Calculated properties

* tetragonal LiBTe₂ (I4̄2d, #122): DFT (r2SCAN) magnetization M 0.0 μB/atom
* tetragonal ZnAu₂Sr₅ (I4/mcm, #140): DFT (r2SCAN) shear modulus of elasticity 12.7 GPa, tensile modulus 32.9 GPa, Poisson coefficient 0.30, ρ_calc 5.40 g/cm^3, bulk modulus B 27.0 GPa, A^U 0.14
* tetragonal CrScAsO₆ (P4₂nm, #102): r2SCAN+U rate of change of the band gap with pressure 17.7 meV/GPa, theoretical volume deformation potential of the band gap a_V -3.95 eV, theoretical direct-gap volume deformation potential a_V -3.96 eV, normalized volume derivative of the magnetic moment, (V/M)(dM/dV) 0.98, bulk modulus B 224 GPa
* amorphous SiO₂/largely crystalline HfO₂ stack with an Sr–Sc oxide layer, 75% Sr and 25% Sc: DFT (r2SCAN) (remark: a learned potential made the glass) V_th shift -0.955 V, added thickness 2.396 Å, relative energy per cation (crystalline oxide = 0) -0.837 eV
* triclinic C₁₆H₁₄FeN₆S₄ (P1̄, #2): r2SCAN+rVV10 and HSE06 ε(0) 4
* orthorhombic SnPd₃Ba (Imma, #74): DFT (r2SCAN) K_0 69 GPa
* Be2Si2AsP3 (C2): DFT (r2SCAN) pressure coefficient dω/dp of the highest optical phonon 8.8 cm-1/GPa, Gruneisen parameter of the highest phonon mode 1.42, minimum Grüneisen coefficient of vibrational modes with wavenumbers of at least 50 cm-1 -0.51, bulk modulus (K) 96 GPa
* tetragonal Cu₂YCa (P4/mmm, #123): DFT (r2SCAN) unscreened Drude plasma frequency ħω_p 5.09 eV, smallest principal Drude plasma energy ħω_p 4.57 eV, lowest plasmon energy 10.07 eV, plasmonic quality factor −ε_1/ε_2 at 633 nm 0.49, absorptance averaged over the solar spectrum in the opaque limit 38 %, VLT (10 nm film) 50 %
* monoclinic iron(II) hydroxychloride (Fe₂(OH)₃Cl) (P2₁/c, #14): hybrid DFT (HSE06) theoretical band-gap energy 3.4 eV
* rhombohedral BeRb₄As₂ (R3̄m, #166): DFT (r2SCAN) (remark: without LO-TO splitting) highest phonon wavenumber at q = 0 (without LO–TO splitting) 781 1/cm
* tetragonal GaZr₅Sb₂ (I4/mcm, #140), 121Sb Mössbauer spectrum: DFT (r2SCAN) δ_IS (Sb, rel. to InSb) 2.22 mm/s, Sb quadrupole coupling constant -5.40 mm/s, electric field gradient V_zz at Sb 12.3 ×10²¹ V/m², quadrupole asymmetry parameter for antimony 0.88
* monoclinic CdCuI₃ (C2/m, #12): rVV10 (remark: doubtful) m_h* (harmonic average over directions) 1.206 m0
* rhombohedral Zr₇Ba₂O₁₆ (R3̄, #148): DFT (r2SCAN) vibrational free energy at 50 K 63 meV per atom, vibrational free energy at 100 K 62 meV per atom, vibrational free energy at 200 K 54 meV per atom, vibrational free energy at 298 K 37 meV per atom, vibrational free energy at 600 K -49 meV per atom, vibrational free energy at 1000 K -220 meV per atom
* Pb7SnTe8 (Fm-3m): MACE-MPA-0 (machine-learned potential) formation energy -0.4 eV/atom
* CsSiB3O7 (Pna21): DFT (r2SCAN) ε_∞ 2.41, lattice contribution to the static dielectric constant 2.77, optical refractive index 1.55, double refraction 0.051, normal-incidence reflectance below the band gap 0.047, α_e 12.4 Å³ per formula unit
* cubic tin(IV) oxide (Pa3̄, #205), Snᵢ defect, optimal growth conditions for forming the defect: r2SCAN with HSE06 band edges formation energy in the 0 charge state with the Fermi level at the valence band maximum 4.57 eV
* monoclinic Sn₃Mg₂La₂ (C2/m, #12): DFT (r2SCAN) La-5d N(E_F) per eV per La atom 0.44, La-4f N(E_F) per eV per La atom 0.11, Sn-5s N(E_F) per eV per Sn atom 0.012, Sn-5p N(E_F) per eV per Sn atom 0.64
* melt-quenched amorphous Ga₃₀Ge₁₄As₆Te₅₀: r2SCAN+rVV10 (remark: a learned potential made the glass) harmonic c_V at 500 K 0.248 kJ/(kg K), harmonic c_V at 600 K 0.249 kJ/(kg K)
* trigonal In₂Cu₂Mg (P3̄m1, #164): DFT (r2SCAN) σ_abs/V for a small spherical nanoparticle in water at λ = 400–700 nm 7.0 μm²/μm³, σ_abs/V for a small spherical nanoparticle in water at λ = 700–1350 nm 6.1 μm²/μm³
* monoclinic Al₂Ga₃N₂P₃(010) surface (Cm, #8), slab thickness = 3.6 Å: hybrid DFT (HSE06) E_vac − E_CBM 3.1 eV
* rhombohedral holmium aluminium borate (HoAl₃(BO₃)₄) (R32, #155), Al(Ho) defect, optimal growth conditions for forming the defect: r2SCAN with HSE06 band edges formation energy in the 0 charge state with the Fermi level at the valence band maximum 1.93 eV, formation energy in the -1 charge state with the Fermi level at the valence band maximum 8.03 eV, formation energy in the -2 charge state with the Fermi level at the valence band maximum 14.77 eV
* orthorhombic IrHfY (Pnma, #62): DFT (r2SCAN) ρ × λ (worst axis) 28.0 ×10⁻¹⁶ Ω m²
* monoclinic In₄CdAs₄Se (Cm, #8): r2SCAN+rVV10 shear modulus of elasticity 25 GPa, tensile modulus 66 GPa
* TlLa2NpO8 (P2/m), 237Np Mössbauer spectrum: DFT (r2SCAN) δ_IS (Np, rel. to NpAl₂) -73 mm/s, Np quadrupole coupling constant 121.89 mm/s, electric field gradient V_zz at Np 62.3 ×10²¹ V/m², quadrupole asymmetry parameter for neptunium 0.02
* tetragonal V₂ScLuO₈ (I4̄, #82): LAK (remark: doubtful) effective mass of electrons 2.90 m0
* rhombohedral In₂Ti₂N (R3̄m, #166): DFT (r2SCAN) atomic volume 16 Å³/atom
* orthorhombic Ga₃PtSr (Cmcm, #63): DFT (r2SCAN) atomic volume 20 Å³/atom
* monoclinic Bi₂Te₅ (C2/m, #12): r2SCAN+D3(BJ) formation energy 0.0 eV/atom
* monoclinic HTeSe₂ (C2/m, #12): r2SCAN+rVV10 free-carrier plasma frequency 6.18 eV, root mean square (RMS) electron velocity on the Fermi surface 13.4 ×10⁵ m/s, figure of merit ρ_0λ 17.6 ×10⁻¹⁶ Ω m², lowest free-carrier plasma energy 0.70 eV, plasma frequency along the direction where it is highest 7.99 eV, ρλ product along the best axis 11.8 ×10⁻¹⁶ Ω m²
* RuP3O9 (P-1): DFT (r2SCAN) constant-volume specific heat (Cv, 298 K) 0.584 kJ/(kg K)
* orthorhombic germanium disulphide (GeS₂) (Fdd2, #43): Boltzmann equation in r2SCAN wave-like tunneling fraction of the lattice thermal conductivity at 300 K from the Boltzmann transport equation with r2SCAN 21.00 %, r2SCAN Boltzmann-transport lattice thermal conductivity anisotropy (highest/lowest direction) at 300 K 2.32, 300 K lattice thermal conductivity (LTC) in the lowest-κ direction from r2SCAN Boltzmann transport calculations 0.53 W/(m K), mean relative phonon linewidth at 300 K (r2SCAN) 2.8 %, isotropic average of the lattice thermal conductivity at 300 K at the r2SCAN level 0.91 W/(m K)
* hexagonal Bi₂Mn₂Ba₂O (P6₃/mmc, #194): r2SCAN+rVV10 magnitude of m_s(Mn) with SOC 3.66 μB